Simulation summary

| compound | space group | functional | result | observed |
|---|---|---|---|---|
| orthorhombic GaZnAg2Ca | Imm2 | DFT (r2SCAN) | energy above hull 97 meV/atom; cohesive energy 2.65 eV/atom; states at Fermi level 0.38 per eV per atom; unenhanced Sommerfeld coefficient 4.50 mJ/(mol K²); density 6.37 g/cm³ | - |
| orthorhombic Ni2LuSiH | Cmcm | DFT (r2SCAN) | energy above hull 0.0 meV/atom; cohesive energy 4.86 eV/atom; states at Fermi level 0.28 per eV per atom; unenhanced Sommerfeld coefficient 3.35 mJ/(mol K²); density 8.91 g/cm³ | - |
| monoclinic Cu2Ca2Ge | C2/c | DFT (r2SCAN) | energy above hull 78 meV/atom; cohesive energy 3.53 eV/atom; states at Fermi level 0.24 per eV per atom; unenhanced Sommerfeld coefficient 2.80 mJ/(mol K²); density 4.68 g/cm³ | - |
| hexagonal Rh6SrB4 | P6/mmm | DFT (r2SCAN) | energy above hull 57 meV/atom; cohesive energy 5.85 eV/atom; states at Fermi level 0.28 per eV per atom; unenhanced Sommerfeld coefficient 7.3 mJ/(mol K²); density 8.04 g/cm³ | - |
| orthorhombic RuLiO4 | Cmcm | DFT (r2SCAN) | energy above hull 73 meV/atom; cohesive energy 4.37 eV/atom; states at Fermi level 0.64 per eV per atom; unenhanced Sommerfeld coefficient 9.06 mJ/(mol K²); density 3.74 g/cm³ | - |
| orthorhombic Au6Ca5 | Immm | DFT (r2SCAN) | energy above hull 114 meV/atom; cohesive energy 3.53 eV/atom; states at Fermi level 0.52 per eV per atom; unenhanced Sommerfeld coefficient 13.4 mJ/(mol K²); density 8.15 g/cm³; formation energy with spin-orbit coupling -0.705 eV/atom | - |
| tetragonal Bi4Ti | P4/mcc | r²SCAN+rVV10 | energy above hull 70 meV/atom; cohesive energy 3.07 eV/atom; states at Fermi level 0.68 per eV per atom; unenhanced Sommerfeld coefficient 8.00 mJ/(mol K²); density 10.05 g/cm³; formation energy with spin-orbit coupling -0.042 eV/atom | - |
| MgSnP | C2/m | r²SCAN+rVV10 | energy above hull 96 meV/atom; cohesive energy 3.32 eV/atom; states at Fermi level 0.002 per eV per atom; unenhanced Sommerfeld coefficient 0.015 mJ/(mol K²); density 3.69 g/cm³; formation energy with spin-orbit coupling -0.376 eV/atom | - |
| tetragonal Mg4YBa3 | P4/mmm | DFT (r2SCAN) | energy above hull 42 meV/atom; cohesive energy 2.17 eV/atom; states at Fermi level 0.70 per eV per atom; unenhanced Sommerfeld coefficient 13.28 mJ/(mol K²); density 3.30 g/cm³ | - |
| tetragonal InAgBaGe2 | I-4m2 | DFT (r2SCAN) | energy above hull 36 meV/atom; cohesive energy 3.40 eV/atom; states at Fermi level 0.20 per eV per atom; unenhanced Sommerfeld coefficient 2.40 mJ/(mol K²); density 6.82 g/cm³ | - |
| Ba4PdAu | P4/mmm | DFT (r2SCAN) | energy above hull 31 meV/atom; cohesive energy 3.09 eV/atom; states at Fermi level 0.63 per eV per atom; unenhanced Sommerfeld coefficient 8.94 mJ/(mol K²); density 5.87 g/cm³; formation energy with spin-orbit coupling -0.480 eV/atom | - |
| orthorhombic In5Ni2Ca | Immm | DFT (r2SCAN) | energy above hull 80 meV/atom; cohesive energy 3.21 eV/atom; states at Fermi level 0.32 per eV per atom; unenhanced Sommerfeld coefficient 6.00 mJ/(mol K²); density 7.07 g/cm³ | - |
| MgCo4P12O36 | P1 | r²SCAN+U | energy above hull 23 meV/atom; states at Fermi level 0.27 per eV per atom; unenhanced Sommerfeld coefficient 33.4 mJ/(mol K²); density 3.27 g/cm³ | - |
| orthorhombic Ga4Ru3Sc | Pmma | DFT (r2SCAN) | energy above hull 87 meV/atom; cohesive energy 4.70 eV/atom; states at Fermi level 0.40 per eV per atom; unenhanced Sommerfeld coefficient 7.52 mJ/(mol K²); density 8.93 g/cm³ | - |
| tetragonal AlZr | P4/mmm | DFT (r2SCAN) | energy above hull 63 meV/atom; cohesive energy 5.12 eV/atom; states at Fermi level 0.68 per eV per atom; unenhanced Sommerfeld coefficient 3.18 mJ/(mol K²); density 5.10 g/cm³ | AlZr (Cmcm): density 5.022 g/cm³ (X-ray density) |
| RuPd3Al4 | P4/mmm | DFT (r2SCAN) | energy above hull 30 meV/atom; cohesive energy 5.01 eV/atom; states at Fermi level 0.29 per eV per atom; unenhanced Sommerfeld coefficient 5.52 mJ/(mol K²); density 7.86 g/cm³ | - |